Calculated properties

FeCoLi3S4 in No. 1 by derived from the RPA on formation and cohesion (on r2SCAN's orbitals) => gravimetric heat of formation (RPA, exothermic positive) 3.125 kJ/g